CsNaTiO3 (space group Cmcm), at 600 K by r2SCAN → median free path of the heat carriers 4.6 nm, median velocity of the phonons responsible for heat conduction 2.8 km s⁻¹, median lifetime of heat-carrying phonons 2.5 ps
La2Mn3Si5 (space group P-1, no. 2) by r2SCAN → nearest-neighbour Mn–Si distance 2.39 Å, nearest-neighbour La–Si distance 3.07 Å